Computed values

Compound & Space group & Theory & Result \\
\hline
MgScIrNi & F$\bar{4}$3m, cubic & PET-OMat-S (machine-learned potential) & volume of the unit cell 248.5 Å³; number of atoms in the cell 16 \\
TbTl & P4/mmm, tetragonal & DFT (r2SCAN) & cell volume (Z = 1) 53.68 Å³ \\
C40H24S2 & P-1 & r²SCAN+rVV10 & unit cell volume (Z = 1) 661.3 Å³ \\
Li$_2$GaBO$_4$ & Pmn2$_1$, orthorhombic & DFT (r2SCAN) & conventional cell volume (16 atoms) 140.2 Å³; volume per atom 8.760 Å³ \\
GaBP$_2$ & P$\bar{4}$m2, tetragonal & r²SCAN+D3(BJ) & unit cell volume 62.60 Å³; number of atoms in the cell 4 \\
ScFe2Si2 & I4/mmm & DFT (r2SCAN) & unit cell volume (Z = 2) 143.7 Å³ \\
Ba2BiInS5 & Cmc21 & vdW-DF-cx & unit cell volume (Z = 4) 958.3 Å³; volume per atom 26.62 Å³ \\
V$_5$Cr$_3$ & R32, rhombohedral & r²SCAN+rVV10 & volume of the unit cell (hexagonal axes, 24 atoms) 302.4 Å³; volume per atom 12.60 Å³ \\
CaCoS2O8 & C2/m & r²SCAN+rVV10 & cell volume V 289.4 Å³; number of formula units Z 2 \\
Mo3CrN4 & P-6m2 & DFT (PBEsol) & volume of the unit cell 74.63 Å³; number of atoms in the cell 8 \\
Hf$_3$NiC & Cmcm, orthorhombic & DFT (PBEsol) & unit cell volume 313.3 Å³; number of atoms in the cell 20 \\
YPSe$_2$Te$_2$ & P$\bar{6}$m2, hexagonal & PBE+D3(BJ) & unit cell volume 156.9 Å³; number of atoms in the cell 6 \\
hcp gold & P6$_3$/mmc, hexagonal & EAM (force field) & cell volume V 33.67 Å³; number of atoms in the cell 2 \\
A-type yttria & P$\bar{3}$m1, trigonal & DFT (PBEsol) & unit-cell volume 65.87 Å³; number of atoms in the cell 5; volume per atom 13.17 Å³ \\
Pb$_2$CdSeO$_6$ & Fm$\bar{3}$m, cubic & DFT (r2SCAN) & cell volume V (Z = 4) 522.5 Å³ \\
Sn$_2$SiTe$_6$ & P$\bar{3}$1m, trigonal & r²SCAN+rVV10 & unit-cell volume 564.3 Å³; number of atoms in the cell 18 \\